{"compound": "aluminium nitride (AlN)", "system": "migration of the bromine interstitial, wurtzite, singly negative", "method": "CCSD(T) embedded in RPA+", "remark": "r2SCAN's barrier changed by +0.30 eV from the smaller supercell to the larger, so it may not be converged in the cell's size; r2SCAN's value in the smaller cell, where this and the later corrections are taken, differs from the larger cell's by 0.31 eV; this method missed its lab check", "migration energy within the (0 0 1) plane [eV]": 1.35}
{"compound": "Si3N4", "system": "Ti migration by the interstitial mechanism, β-phase, charge +2, unpaired electrons: 2", "method": "r²SCAN", "remark": "this method missed its lab check", "ΔEm ([0 0 1] direction) [eV]": 0.67}
{"compound": "tungsten(IV) selenide (WSe₂)", "system": "selenium-vacancy-assisted migration of selenium-site chlorine, bulk 2H, singly positive", "method": "HSE", "remark": "this method missed its lab check", "migration energy within the (0 0 1) plane [eV]": 3.29}
{"compound": "strontium titanium oxide (SrTiO₃)", "system": "vacancy-mediated titanium self-diffusion, tetragonal, net charge -4", "method": "RPA+ on r2SCAN's orbitals", "remark": "The elastic band doubled back on itself, so its highest point may not be the hop's lowest saddle; not checked against measurements", "energy barrier of the second-shortest elementary jump (3.91 Å) [eV]": 5.29}
{"compound": "aluminium oxide (Al₂O₃)", "space_group": "C2/m, no. 12", "system": "oxygen-vacancy-assisted migration of oxygen-site chlorine, θ-phase, triply positive", "method": "r²SCAN", "barrier to migration in the [0 1 0] direction [eV]": 2.41, "maximum saddle-point energy of jumps in which the solute moves [eV]": 1.83, "activation barrier for migration along the (1 0 0) plane (upper bound) [eV]": 2.91, "migration barrier ΔEm in all three dimensions (upper limit) [eV]": 4.02}
{"compound": "ZnS", "system": "Mg migration by the vacancy mechanism, zinc-blende, on Zn's site, paired with a vacancy of Zn, charge -2", "method": "RPA+ on r2SCAN's orbitals", "remark": "this method missed its lab check", "migration energy barrier for 3D percolation [eV]": 1.24}
{"compound": "gallium monophosphide (GaP)", "system": "migration of the ruthenium interstitial, zinc-blende, net charge 0, unpaired electrons: 2", "method": "r²SCAN", "migration energy barrier for 3D percolation [eV]": 0.85}
{"compound": "cadmium(II) telluride (CdTe)", "system": "migration of the antimony interstitial, zinc-blende, singly positive", "method": "RPA+ on HSE06's orbitals", "remark": "The search reached its limit of time before it had tried every likely hop, so a lower path is likelier than usual; this method missed its lab check", "migration energy barrier for 3D percolation [eV]": 0.59}
{"compound": "indium sesquioxide (In₂O₃)", "space_group": "Ia3̄, no. 206", "system": "migration of the hafnium interstitial, bixbyite, net charge +4", "method": "HSE", "remark": "In r2SCAN a form with the displaced host atom further from the guest, or the host further rearranged, lies up to 0.9 eV below the lowest compact form", "migration energy (Em) for three-dimensional transport [eV]": 1.45}
{"compound": "Mg₅TeSe₄", "space_group": "I4̄m2, no. 119", "system": "vacancy-mediated selenium self-diffusion, ion charge: -2, path: the easiest", "method": "r2SCAN+rVV10 on a learned potential's paths", "migration barrier [eV]": 1.23}
{"compound": "nickel monosilicide (NiSi)", "space_group": "Pnma, no. 62", "system": "nickel-vacancy-assisted migration of nickel-site copper, orthorhombic", "method": "r²SCAN", "barrier to migration in the [0 1 0] direction [eV]": 2.41, "maximum saddle-point energy of jumps in which the solute moves [eV]": 2.41, "migration barrier ΔEm in all three dimensions (upper limit) [eV]": 2.60}
{"compound": "lithium metatantalate (LiTaO₃)", "system": "vacancy-mediated oxygen self-diffusion, rhombohedral, doubly positive", "method": "HSE", "remark": "not checked against measurements", "energy barrier of the second-shortest elementary jump (2.79 Å) [eV]": 1.11}
{"compound": "calcium difluoride (CaF₂)", "space_group": "Fm3̄m, no. 225", "system": "calcium-vacancy-assisted migration of calcium-site indium, fluorite-type, singly negative", "method": "r²SCAN", "migration energy (Em) for three-dimensional transport [eV]": 2.41, "maximum saddle-point energy of jumps in which the solute moves [eV]": 2.41}
{"compound": "zirconium oxide (ZrO₂)", "system": "oxygen-vacancy-assisted migration of oxygen-site nitrogen, monoclinic, singly negative", "method": "RPA+ on HSE06's orbitals", "remark": "this method missed its lab check", "ΔEm ([0 1 0] direction) [eV]": 2.85}
{"compound": "hafnium(IV) silicate (HfSiO₄)", "system": "migration of the helium interstitial, zircon-type, net charge 0", "method": "CCSD(T) embedded in RPA+", "remark": "this method missed its lab check", "ΔEm ([0 0 1] direction) [eV]": 0.06}
{"compound": "yttrium aluminium garnet (Y₃Al₅O₁₂)", "space_group": "Ia3̄d, no. 230", "system": "oxygen-vacancy-assisted migration of oxygen-site chlorine, garnet, triply positive", "method": "HSE", "migration energy (Em) for three-dimensional transport [eV]": 2.38, "maximum saddle-point energy of jumps in which the solute moves [eV]": 1.86}